Simulation summary

- Hg$_{2}$I$_{2}$Sb in P$\bar{1}$, #2: r²SCAN+D3(BJ)-ATM cell volume V (Z = 2) 365.4 Å³
- AuNi$_{3}$Sn$_{3}$ in Cm, #8: DFT-PBEsol cell volume V (14 atoms) 237.0 Å³
- CoIrNiPdSi$_{2}$ in Pmm2, #25: vdW-DF-cx cell volume V 74.70 Å³, number of formula units Z 1, volume per atom 12.45 Å³
- CNNbTa in P4/mmm, #123: DFT-PBEsol cell volume V (4 atoms) 42.87 Å³
- GeSe$_{2}$Sn in P2$_{1}$3, #198: r²SCANh cell volume V 1724 Å³, number of atoms in the cell 64
- AgBr$_{2}$K in P$\bar{3}$m1, #164: DFT-PBEsol cell volume V (4 atoms) 112.4 Å³
- CuLiO$_{2}$ in R$\bar{3}$m, #166: DFT-PBEsol (remark: not the ground state) cell volume V (hexagonal axes) 103.1 Å³, number of atoms in the cell 12
- BaNiSi3 in I4mm: DFT-r2SCAN cell volume V 185.0 Å³, number of atoms in the cell 10, volume per atom 18.50 Å³